Simulation summary

PBEsol predicts that HfZrNbN3 (space group I4mm, #107) has a unit cell volume (Z = 2) of 134.8 Å³.

r2SCAN gives BaCuAlP2 (space group Cmme, #67) a unit cell volume of 448.0 Å³ and a number of formula units Z of 4.

r²SCAN+rVV10 gives FePTe (space group P21/c, #14) a unit cell volume of 196.9 Å³ and a number of formula units Z of 4.

PBEsol predicts that SrRhGe3 (space group I4mm) has a unit cell volume of 197.3 Å³, a number of atoms in the cell of 10 and a volume per atom of 19.73 Å³.

r2SCAN predicts that Li4Y3BiF16 (space group P-4, #81) has a unit cell volume (Z = 1) of 291.8 Å³.

r²SCAN+SOC predicts that Hf2AuC (space group R3m) has a unit cell volume (hexagonal axes) of 195.4 Å³ and a number of formula units Z of 3.

PBEsol gives Sn2HfSiO8 (space group R3m, #160) a unit cell volume (hexagonal axes) of 925.8 Å³ and a number of atoms in the cell of 36.

r²SCAN+rVV10 gives Rb2Tl2GeO4 (space group P21/c, #14) a unit cell volume of 819.4 Å³ and a number of atoms in the cell of 36.